Computed values

Calculations on HfGeO4 (P-4m2) with DFT-PBE yield a unit cell volume of 65.10 Å³, a number of formula units Z of 1 and a volume per atom of 10.85 Å³.
Calculations on rhombohedral Ag1 Al3 Cu3 (R3m) with DFT-HSE06 yield a conventional cell volume (hexagonal axes, Z = 3) of 302.1 Å³.
With DFT-r2SCAN, we obtain for cubic Ni1 Ti2 (Fd$\bar{3}$m) a conventional cell volume of 1420 Å³ and a number of formula units Z of 32.
Calculations on GaSc3O6 (R-3) with SevenNet-l3i5 (machine-learned potential) yield a cell volume (hexagonal axes) of 360.0 Å³, a number of formula units Z of 3 and a volume per atom of 12.00 Å³.
With PET-OMAD-S (machine-learned potential), we obtain for tetragonal As1 Mg2 P1 Sr1 (P4mm) a unit-cell volume of 133.1 Å³, a number of atoms in the cell of 5 and a volume per atom of 26.62 Å³.
With PBE+U, we obtain for MgGdGe2 (I41/amd) a unit-cell volume of 697.6 Å³, a number of formula units Z of 8 and a volume per atom of 21.80 Å³.
With r2SCAN+rVV10, we obtain for triclinic Hg3 S1 Se3 Tl2 (P$\bar{1}$) a cell volume of 489.1 Å³, a number of formula units Z of 2 and a volume per atom of 27.17 Å³.
With DFT-r2SCAN, we obtain for monoclinic F1 Mo1 O3 Rb1 (P2$_{1}$/m) a unit-cell volume of 206.4 Å³ and a number of atoms in the cell of 12.
With DFT-PBEsol, we obtain for alpha-gallium sesquioxide a unit cell volume (hexagonal axes, Z = 6) of 290.7 Å³.
With SevenNet-0 (machine-learned potential), we obtain for trigonal O3 Ti1 Zr5 (P31m) a unit cell volume (9 atoms) of 134.4 Å³.
Calculations on orthorhombic AtBr (astatine bromide) (Pnma) with HSE06+D3 yield a volume of the unit cell of 285.5 Å³ and a number of formula units Z of 4.
With DFT-r2SCAN, we obtain for trigonal Bi1 In32 O72 Sc15 (P3) a unit cell volume (Z = 1) of 1500 Å³.
With r2SCAN+SOC, we obtain for orthorhombic Al2 Pd1 Y1 (Cmcm) a cell volume V (Z = 4) of 304.3 Å³.
Calculations on K2ThSnSeS3 (Pm) with DFT-PBEsol yield a volume of the unit cell of 224.6 Å³ and a number of atoms in the cell of 8.
With DFT-PBEsol, we obtain for tetragonal C2 Nb1 W1 (P4/mmm) a unit-cell volume (4 atoms) of 42.33 Å³ and a volume per atom of 10.58 Å³.
With DFT-PBE, we obtain for tetragonal EuFe$_{2}$As$_{2}$ (europium iron arsenide) (I4/mmm) a conventional cell volume of 170.2 Å³, a number of formula units Z of 2 and a volume per atom of 17.02 Å³.
Calculations on rhombohedral Br6 Ca1 K1 Na1 Sr1 (R3) with PBEsol+D3 yield a unit cell volume (hexagonal axes) of 980.7 Å³ and a number of formula units Z of 3.
Calculations on rhombohedral In1 S6 Sb3 (R3m) with PBE+D3(BJ) yield a unit cell volume (hexagonal axes, Z = 3) of 696.5 Å³.
Calculations on Rb2ZrCl2I4 (C2/m) with DFT-PBEsol yield a cell volume (Z = 2) of 661.0 Å³.
With PET-MAD-S 1.6 (machine-learned potential), we obtain for cubic Li (elemental lithium) (Im$\bar{3}$m) a volume of the conventional unit cell of 42.72 Å³ and a number of atoms in the cell of 2.
With DFT-PBEsol, we obtain for Mg2NCl (R-3m) a unit cell volume (hexagonal axes, 12 atoms) of 166.5 Å³.
With DFT-r2SCAN, we obtain for monoclinic O4 Ru1 Ti1 (P2/c) a unit cell volume of 139.8 Å³ and a number of atoms in the cell of 12.
Calculations on tetragonal Ag1 Ti1 (P4/mmm) with rev-vdW-DF2 yield a unit-cell volume (2 atoms) of 33.22 Å³.
Calculations on TaWO4 (Cmmm) with DFT-PBEsol yield a cell volume V of 136.2 Å³ and a number of formula units Z of 2.